DFT results

Formula, Space group, Case, lab value, Functional, Remark, Result
W3CrTa4N4, I4mm, (001) in-plane biaxial strain of +3%, -, LDA, -, density of states within about 0.4 eV of the Fermi level 0.347 states/eV per atom
V10MnCuSi4, I-42m, -, -, LDA, -, density of states within about 0.4 eV of the Fermi level 0.765 states/eV per atom
Mo3V13, Amm2, "neutral vanadium vacancy (Vac(V)) (site 3 of 7), simulation box of 32 atoms", -, r²SCAN, -, density of states within about 0.4 eV of the Fermi level 1.264 states/eV per atom
Al2Cu3Ag2, P3m1, "palladium-on-silver substitution (PdAg) (next to 9 Ag and 3 Al), 25% Pd-doped", -, PBEsol, -, density of states within about 0.4 eV of the Fermi level 0.278 states/eV per atom
WMoV4Ti2C4, Cm, -, -, PBEsol, -, density of states within about 0.4 eV of the Fermi level 0.601 states/eV per atom
Hf4SbAs2P, P-6m2, -, -, mBEEF, -, density of states within about 0.4 eV of the Fermi level 0.267 states/eV per atom
Pd6VTa, P4/mmm, "niobium-on-tantalum substitution (Nb(Ta)), site fraction 1/4", -, HSE06, doubtful: the cell isn't fully relaxed, density of states within about 0.4 eV of the Fermi level 0.241 states/eV per atom; spin polarisation near the Fermi level 54.25 %; net spin moment of the cell 8.971 μB; largest spin moment on one atom 2.374 μB
Heusler AlCu2Ti, -, "mercury-on-aluminum substitution (HgAl), site fraction 1/8", -, r²SCAN+rVV10, -, density of states within about 0.4 eV of the Fermi level 0.394 states/eV per atom
Ti3MoCo2Si3, Amm2, "Hf substituting for Ti (site 2 of 2), 1 in 12", -, SG4, -, density of states within about 0.4 eV of the Fermi level 0.576 states/eV per atom
La4PtSeS2, Imma, Imma order with 62% unlike pairs, -, r²SCAN+SOC, -, density of states within about 0.4 eV of the Fermi level 0.648 states/eV per atom
ScTi3N4, P63/mmc, on the lattice of YTi3N4, -, HSE06, -, density of states within about 0.4 eV of the Fermi level 0.314 states/eV per atom
Pt2VSe4Te2, C2/m, "sulfur-on-tellurium substitution (S(Te)), site fraction 1/6", -, r²SCAN+D3(BJ), -, density of states within about 0.4 eV of the Fermi level 0.334 states/eV per atom; spin polarisation near the Fermi level 43.88 %; net spin moment of the cell 3.708 μB; largest spin moment on one atom 1.732 μB
β-W-type InNb3, -, "vanadium-on-indium substitution, 25% V-doped", -, HISS, -, density of states within about 0.4 eV of the Fermi level 0.804 states/eV per atom
L12 Al3Ti, Pm-3m, -, "Al3Ti (tI8, I4/mmm): shear modulus = 93 GPa (polycrystal, average of single-crystal constants), Young's modulus = 215.7 GPa (polycrystal, average of single-crystal constants)", PBEsol, -, density of states within about 0.4 eV of the Fermi level 0.567 states/eV per atom; shear modulus (Hill average) 73.86 GPa; Young's modulus (Hill average) 181.6 GPa; elastic constant C11 195.7 GPa; elastic constant C12 69.99 GPa; elastic constant C44 82.26 GPa
MnGa4Al, I4/mcm, "neutral H interstitial, 24-atom cell", -, PBEsol, -, density of states within about 0.4 eV of the Fermi level 0.569 states/eV per atom; spin polarisation near the Fermi level -8.82 %; net spin moment of the cell 4.551 μB; largest spin moment on one atom 1.269 μB
Nb3TaHf4N4, I4mm, -, -, HSE06, -, density of states within about 0.4 eV of the Fermi level 0.348 states/eV per atom; energy of mixing from HfNbN and HfTaN in the P4/nmm structure -0.442 meV/atom
Pt4La3Ge4, Immm, "neutral germanium vacancy (VGe) (3-fold site), simulation box of 33 atoms", -, PBEsol, -, density of states within about 0.4 eV of the Fermi level 0.680 states/eV per atom
Ca2ZnNSb, P4/mmm, "neutral Ca vacancy, 30-atom cell", -, PBEsol, -, density of states within about 0.4 eV of the Fermi level 0.210 states/eV per atom
Ga2ZnInBa, F222, -, -, WC, -, density of states within about 0.4 eV of the Fermi level 0.328 states/eV per atom
Cs2Cd2PBi, P4mm, -, -, WC, -, density of states within about 0.4 eV of the Fermi level 0.112 states/eV per atom
MgZn2Ge3As6, C2, -, -, optB86b-vdW, -, density of states within about 0.4 eV of the Fermi level 0.131 states/eV per atom
Pd9Fe2Hf, P4/mmm, (110) in-plane biaxial strain of -1%, -, mTASK, -, density of states within about 0.4 eV of the Fermi level 0.485 states/eV per atom; spin polarisation near the Fermi level -20.44 %; largest spin moment on one atom 3.772 μB
Zn2AgHf2, P4/mbm, -, -, HSE06, -, density of states within about 0.4 eV of the Fermi level 0.446 states/eV per atom
NiCo3Se4S4, C2/m, -, -, r²SCAN+rVV10, -, density of states within about 0.4 eV of the Fermi level 0.528 states/eV per atom; energy of mixing from Co3NiSe8 and Co3NiS8 in the C2/m structure 0.334 meV/atom